Calculated properties

| Crystal | Symmetry | System | Functional | Result |
|---|---|---|---|---|
| Tl₄WO₅ | P2₁ | - | hybrid DFT (HSE06) | calculated band gap 2.71 eV |
| Rb₂Pd₇As₄ | R3̄m | - | DFT (PBEsol) | net moment 0.00 μB/atom |
| Hf2CuAl | P4/mmm | - | DFT (r2SCAN) | volume 17.5 Å³/atom |
| Tl₂HgGeS₄ | I4̄2m | - | r2SCAN+rVV10 | net moment 0.00 μB/atom |
| Hf₃Ni₂CuAl₃ | P6̄2m | - | DFT (r2SCAN) | density 9.39 g/cm³; cohesive energy 5.36 eV/atom; states at Fermi level 0.37 per eV per atom |
| Ge4Si | C2/m | (100) surface, 11.4 Å film, hydrogen-capped | HSE06@PBE | surface ionization energy 4.90 eV |
| BaCu₄Se₃ | Cmcm | - | DFT (r2SCAN) | volume 20.2 Å³/atom |
| RbY3S4 | R-3m | - | DFT (r2SCAN) | phonon-limited resistivity at 300 K along the best direction in r2SCAN 56.28 μΩ cm; ratio of the highest to the lowest resistivity by direction in r2SCAN 9.02; phonon-limited resistivity at 77 K by Ziman's formula in r2SCAN 14.35 μΩ cm; rise of the phonon-limited resistivity with temperature at 300 K in r2SCAN 0.36 % per K; Drude lifetime of the electrons at 300 K 5.4 fs; plasma energy in r2SCAN 3.36 eV |
| AgCoCrF₆ | Pc | - | a test of r2SCAN+U's magnetic order (no splitting calculated) | mean altermagnetic splitting in HSE06 0.000 eV |
| Na₄CdO₃ | Imm2 | - | DFT (r2SCAN) | energy of formation -1.36 eV/atom |
| W₂CSi | P6̄m2 | - | PET-OMAD-S (machine-learned potential) | volume 12.3 Å³/atom |
| KS₃Br | R3m | - | DFT (r2SCAN) | calculated band gap 1.84 eV |